Simulation summary

DFT (r2SCAN) gives molybdenum antimonide (space group Im$\bar{3}$m, no. 229) a superconducting Tc (mu* = 0.10) of 12 K and a superconducting Tc (mu* = 0.16) of 8.6 K.
PBEsol + SOC gives Ta$_5$Sb$_4$ (space group I4/m, no. 87) a superconducting Tc (mu* = 0.10) of 0.00 K and a superconducting Tc (mu* = 0.16) of 0.00 K.